Simulation summary

Calculations on Ca₄MnN₄ [P-1, no. 2] with r²SCAN yield a separation of the two highest valence bands in the VBM spin channel of 0.00 eV.
Calculations on Cs₂ReI₄Br₂ [C2/m, no. 12] with r2SCAN+rVV10 yield a separation of the two highest valence bands in the VBM spin channel of 0.08 eV.
Calculations on Rb2MnSbF6 [I4/mmm] with r2SCAN+U yield a separation of the two highest valence bands in the VBM spin channel of 0.28 eV.
With r2SCAN+rVV10, we obtain for Ba₂N₂Te [C2/m, no. 12] a separation of the two highest valence bands in the VBM spin channel of 0.06 eV.
Calculations on CaAuF₆ [P-1, no. 2] with r²SCAN yield a separation of the two highest valence bands in the VBM spin channel of 1.03 eV.
Calculations on GdBi₂O₄Br [P4/mmm, no. 123] with r²SCAN yield a separation of the two highest valence bands in the VBM spin channel of 0.00 eV.
Calculations on Mg₂MnWO₆ [R3, no. 146] with r2SCAN+U yield a separation of the two highest valence bands in the VBM spin channel of 0.02 eV.
With r2SCAN+rVV10, we obtain for KLaUS₄ [Imma, no. 74] a separation of the two highest valence bands in the VBM spin channel of 0.10 eV.
With r2SCAN+U, we obtain for MnTaO₅ [Pnma, no. 62] a separation of the two highest valence bands in the VBM spin channel of 0.00 eV.
Calculations on FeMoSbO₆ [P4₂nm, no. 102] with r2SCAN+U yield a separation of the two highest valence bands in the VBM spin channel of 0.00 eV.
With r²SCAN, we obtain for La₃NiSiS₇ [P1, no. 1] a separation of the two highest valence bands in the VBM spin channel of 0.01 eV.
With r²SCAN, we obtain for CaCu2F11 [I4/mcm] a separation of the two highest valence bands in the VBM spin channel of 0.00 eV.
With r2SCAN+U, we obtain for InV(PO₄)₂ [C2/m, no. 12] a separation of the two highest valence bands in the VBM spin channel of 0.48 eV.
Calculations on Sr2MnO4 [I4/mmm] with r2SCAN+U yield a separation of the two highest valence bands in the VBM spin channel of 0.01 eV.
Calculations on PuMnBe₂H₈ [P-31m, no. 162] with r²SCAN yield a separation of the two highest valence bands in the VBM spin channel of 0.44 eV.
Calculations on La₃YbCu₂O₈ [P4mm, no. 99] with r²SCAN yield a separation of the two highest valence bands in the VBM spin channel of 0.06 eV.
Calculations on Ni₂PtF₈ [C2/m, no. 12] with r2SCAN+U yield a separation of the two highest valence bands in the VBM spin channel of 0.01 eV.
With r2SCAN+U, we obtain for NaFe₂Mo₂O₈(OH)·H₂O [Cm, no. 8] a separation of the two highest valence bands in the VBM spin channel of 1.13 eV.
With r2SCAN+U+rVV10, we obtain for K₂MoBr₅Cl [C2, no. 5] a separation of the two highest valence bands in the VBM spin channel of 0.00 eV.
Calculations on Rb₃CrNp₂S₆ [C2/m, no. 12] with r2SCAN+rVV10 yield a separation of the two highest valence bands in the VBM spin channel of 0.07 eV.